When LaYGe2 [Amm2] is calculated with r²SCAN, the resistivity–mean free path product along the worst axis is 58.0 ×10⁻¹⁶ Ω m² and the transport spin polarization is 9 %.
We ran r²SCAN on SrCaAgSi3 [Fmmm, no. 69] and found that its resistivity–mean free path product along the worst axis is 130 ×10⁻¹⁶ Ω m².
We ran r²SCAN on PtCu4Au [Immm] and found that its resistivity–mean free path product along the worst axis is 12.1 ×10⁻¹⁶ Ω m².
We ran r²SCAN on Ta5GeSi2 [I4/mcm, no. 140] and found that its resistivity–mean free path product along the worst axis is 17.4 ×10⁻¹⁶ Ω m².
We ran r²SCAN on Ag3Sn [P-6m2, no. 187] and found that its resistivity–mean free path product along the worst axis is 11.7 ×10⁻¹⁶ Ω m².
When Ti3CoBe8 [R3m, no. 160] is calculated with r²SCAN, the resistivity–mean free path product along the worst axis is 435 ×10⁻¹⁶ Ω m² and the transport spin polarization is -60 %.
We ran r²SCAN on SrAl2Ge2 [P-3m1, no. 164] and found that its resistivity–mean free path product along the worst axis is 610 ×10⁻¹⁶ Ω m².
We ran r²SCAN on FeIrS4 [P21/c, no. 14] and found that its resistivity–mean free path product along the worst axis is 29.0 ×10⁻¹⁶ Ω m² and its transport spin polarization is 14 %.
We ran r²SCAN on CeNi5B2 [Immm] and found that its resistivity–mean free path product along the worst axis is 25.4 ×10⁻¹⁶ Ω m².
We ran r²SCAN on Co2RhIr3 [R-3m, no. 166] and found that its resistivity–mean free path product along the worst axis is 14.1 ×10⁻¹⁶ Ω m².
We ran r²SCAN on CaPdAu2Ga4 [R-3m, no. 166] and found that its resistivity–mean free path product along the worst axis is 48.3 ×10⁻¹⁶ Ω m².
We ran r²SCAN on La2Pd4AuGe3 [P-4m2] and found that its resistivity–mean free path product along the worst axis is 22.7 ×10⁻¹⁶ Ω m².
We ran r²SCAN on CaLaRh4Sn2 [P-6m2] and found that its resistivity–mean free path product along the worst axis is 27.3 ×10⁻¹⁶ Ω m².
We ran r²SCAN on MgIn2Al [I-4m2] and found that its resistivity–mean free path product along the worst axis is 8.28 ×10⁻¹⁶ Ω m².
We ran r2SCAN+rVV10 on AgMnSnTe3 [P21/m, no. 11] and found that its resistivity–mean free path product along the worst axis is 107 ×10⁻¹⁶ Ω m² and its transport spin polarization is 71 %.
We ran r²SCAN on SmTiGe [P4/nmm] and found that its resistivity–mean free path product along the worst axis is 70.3 ×10⁻¹⁶ Ω m² and its transport spin polarization is 58 %.